{"formula": "SnMgAg2S4", "sg": "P-42m, no. 111", "case": "substitutional Nd impurity at the Ag site", "xc": "HSE", "remark": "further charges may be stable; 4f levels left out", "trap level E_t − E_v (2+/0) [eV]": 0.90, "trap depth E_c − E_t (2+/0) [eV]": 0.70}